Simulation summary

Within r2SCAN meta-GGA, EuRhAl4Si2 (No. 123) is found to have an interband ε2 (3 eV) of 16 and an interband ε2 (5 eV) of 9.6.
TaVPt2 (No. 123) was studied in r2SCAN meta-GGA, where its interband ε2 (0.5 eV) equals 36, its interband ε2 (0.75 eV) equals 41, its interband ε2 (1 eV) equals 44, its interband ε2 (1.25 eV) equals 40, its interband ε2 (1.5 eV) equals 34 and its interband ε2 (2 eV) equals 28.
Within r2SCAN meta-GGA, La3Cu2Al2 (No. 71) is found to have an interband ε2 (3 eV) of 9.2 and an interband ε2 (5 eV) of 6.4.
Within r2SCAN meta-GGA, YMg2Au4Ga (No. 166) is found to have an interband ε2 (0.5 eV) of 75, an interband ε2 (0.75 eV) of 48, an interband ε2 (1 eV) of 43, an interband ε2 (1.25 eV) of 38, an interband ε2 (1.5 eV) of 25 and an interband ε2 (2 eV) of 22.
Within r2SCAN meta-GGA, MgRh3B (No. 194) is found to have an interband ε2 (3 eV) of 11 and an interband ε2 (5 eV) of 6.0.
LaY2Ir7Cu2 (No. 166) was studied in r2SCAN meta-GGA, where its interband ε2 (0.5 eV) equals 86, its interband ε2 (0.75 eV) equals 73, its interband ε2 (1 eV) equals 53, its interband ε2 (1.25 eV) equals 49, its interband ε2 (1.5 eV) equals 47 and its interband ε2 (2 eV) equals 26.
Within r2SCAN meta-GGA, Ti3Pd2Al3 (No. 71) is found to have an interband ε2 (3 eV) of 14 and an interband ε2 (5 eV) of 9.7.
Li2BaZn2Si2 (R-3m) was studied in r2SCAN meta-GGA, where its interband ε2 (0.5 eV) equals 6.2, its interband ε2 (0.75 eV) equals 11, its interband ε2 (1 eV) equals 9.6, its interband ε2 (1.25 eV) equals 11, its interband ε2 (1.5 eV) equals 11 and its interband ε2 (2 eV) equals 8.1.
Ir2ZnSn (No. 139) was studied in r2SCAN meta-GGA, where its interband ε2 (0.5 eV) equals 22, its interband ε2 (0.75 eV) equals 19, its interband ε2 (1 eV) equals 13, its interband ε2 (1.25 eV) equals 10, its interband ε2 (1.5 eV) equals 10 and its interband ε2 (2 eV) equals 12.
Ca6Rh2Pt (No. 71) was studied in r2SCAN meta-GGA, where its interband ε2 (3 eV) equals 8.2 and its interband ε2 (5 eV) equals 3.9.
SrRhSi2 (No. 11) was studied in r2SCAN meta-GGA, where its interband ε2 (3 eV) equals 11 and its interband ε2 (5 eV) equals 7.1.
Sr3Zn4Al4 (I-43m) was studied in r2SCAN meta-GGA, where its interband ε2 (3 eV) equals 14 and its interband ε2 (5 eV) equals 3.9.
Sr2CaGeN (No. 123) was studied in r2SCAN+rVV10, where its interband ε2 (0.5 eV) equals 15, its interband ε2 (0.75 eV) equals 18, its interband ε2 (1 eV) equals 9.0, its interband ε2 (1.25 eV) equals 3.6, its interband ε2 (1.5 eV) equals 2.2 and its interband ε2 (2 eV) equals 1.6.
La2Au3GaAl4 (No. 115) was studied in r2SCAN meta-GGA, where its interband ε2 (0.5 eV) equals 55, its interband ε2 (0.75 eV) equals 34, its interband ε2 (1 eV) equals 24, its interband ε2 (1.25 eV) equals 20, its interband ε2 (1.5 eV) equals 21 and its interband ε2 (2 eV) equals 15.
Within r2SCAN meta-GGA, CaAuZn3 (No. 63) is found to have an interband ε2 (0.5 eV) of 102, an interband ε2 (0.75 eV) of 47, an interband ε2 (1 eV) of 36, an interband ε2 (1.25 eV) of 20, an interband ε2 (1.5 eV) of 18 and an interband ε2 (2 eV) of 13.
Cu2Zn (No. 141) was studied in r2SCAN meta-GGA, where its interband ε2 (3 eV) equals 10 and its interband ε2 (5 eV) equals 5.6.
Within r2SCAN meta-GGA, Ho6Zn23 (No. 225) is found to have an interband ε2 (3 eV) of 18 and an interband ε2 (5 eV) of 5.8.
Within r2SCAN meta-GGA, YNi6Zn6 (No. 71) is found to have an interband ε2 (0.5 eV) of 98, an interband ε2 (0.75 eV) of 53, an interband ε2 (1 eV) of 45, an interband ε2 (1.25 eV) of 35, an interband ε2 (1.5 eV) of 30 and an interband ε2 (2 eV) of 18.
SrCu6Al6 (No. 71) was studied in r2SCAN meta-GGA, where its interband ε2 (0.5 eV) equals 85, its interband ε2 (0.75 eV) equals 48, its interband ε2 (1 eV) equals 36, its interband ε2 (1.25 eV) equals 34, its interband ε2 (1.5 eV) equals 27 and its interband ε2 (2 eV) equals 19.
Within r2SCAN meta-GGA, A15 V3Au (Pm-3n) is found to have an interband ε2 (3 eV) of 17 and an interband ε2 (5 eV) of 6.9.
ScZrCSe (No. 187) was studied in r2SCAN meta-GGA, where its interband ε2 (0.5 eV) equals 1.1, its interband ε2 (0.75 eV) equals 0.83, its interband ε2 (1 eV) equals 4.3, its interband ε2 (1.25 eV) equals 7.7, its interband ε2 (1.5 eV) equals 11 and its interband ε2 (2 eV) equals 8.7.
LaHfZrIr2 (I-4m2) was studied in r2SCAN meta-GGA, where its interband ε2 (3 eV) equals 13 and its interband ε2 (5 eV) equals 13.
Within r2SCAN meta-GGA, Y4C2F (No. 74) is found to have an interband ε2 (0.5 eV) of 7.1, an interband ε2 (0.75 eV) of 8.6, an interband ε2 (1 eV) of 10, an interband ε2 (1.25 eV) of 8.3, an interband ε2 (1.5 eV) of 5.8 and an interband ε2 (2 eV) of 7.3.
Within r2SCAN meta-GGA, Ca3Mg7Ga4 (No. 12) is found to have an interband ε2 (0.5 eV) of 68, an interband ε2 (0.75 eV) of 52, an interband ε2 (1 eV) of 45, an interband ε2 (1.25 eV) of 34, an interband ε2 (1.5 eV) of 29 and an interband ε2 (2 eV) of 19.